- cesium hexaiodostannate(IV) (Cs2SnI6) (Fm-3m), electron transport: r2SCAN + spin-orbit coupling (remark: The undoped crystal's own electrons and holes change the coefficient by 10 μV/K or more up to 10¹⁸ per cm³ at 300 K, up to 10¹⁹ at 600 K and up to 10¹⁹ at 900 K, and the second set's often at heavier doping and lower temperature too. Those values hang on the gap, and on giving electrons and holes the same relaxation time. r2SCAN usually makes a gap too narrow. HSE06 gives these bands a gap of 0.64 eV) Seebeck coefficient S at room temperature and doping concentration 1e+18 cm⁻³ -304 μV K⁻¹, Seebeck coefficient S at room temperature and doping concentration 1e+19 cm⁻³ -143 μV K⁻¹, Seebeck coefficient S at room temperature and doping concentration 1e+20 cm⁻³ -43 μV K⁻¹
- lithium calcium zirconium fluoride Li2CaZrF8 (I-4): r2SCAN meta-GGA number of 4d electrons per zirconium atom in filled states 1.4, centroid of the occupied Zr 4d PDOS (E_VBM = 0) -2.76 eV, number of 2p electrons per fluorine atom in filled states 5.7, centroid of the occupied F 2p PDOS (E_VBM = 0) -1.43 eV